First-principles data

According to r2SCAN+rVV10, C24H18BrCo2KO8 (P-1) has an elastic modulus c11 of 39.3 GPa, an elastic modulus c12 of 9.8 GPa, an elastic modulus c13 of 12.3 GPa, an elastic modulus c22 of 24.1 GPa, an elastic modulus c23 of 16.8 GPa and an elastic modulus c33 of 22.3 GPa.

According to r2SCAN+U and HSE06, monoclinic lithium titanium pyrophosphate (P2₁) has an elastic modulus c46 of -14.9 GPa.